DFT results

BeHgO₂ (space group No. 1) was studied in r²SCAN+rVV10, where its unit-cell volume equals 925.6 Å³ and its number of formula units Z equals 20.
Within r2SCAN, Zr₁₅GeO₃₂ (space group No. 1) is found to have a unit-cell volume (48 atoms) of 562.6 Å³.
Within r2SCAN, CrInNa₂Se₄ (space group No. 10) is found to have a unit-cell volume (Z = 1) of 179.8 Å³.
AlScIn₂N₄ (space group No. 8) was studied in PBEsol, where its unit-cell volume equals 221.3 Å³ and its number of formula units Z equals 2.
Within r2SCAN, Fe₄WZr (space group No. 216) is found to have a unit-cell volume of 332.6 Å³, a number of atoms in the cell of 24 and a volume per atom of 13.86 Å³.
Within r2SCAN, Ca12PtV7O32 (space group P1) is found to have a unit-cell volume (52 atoms) of 663.0 Å³.
In₄SnSe₇ (space group No. 164) was studied in rev-vdW-DF2, where its unit-cell volume (Z = 1) equals 310.1 Å³ and its volume per atom equals 25.84 Å³.
Sb₆TeSe₃ (space group No. 6) was studied in r2SCAN, where its unit-cell volume equals 295.5 Å³ and its number of atoms in the cell equals 10.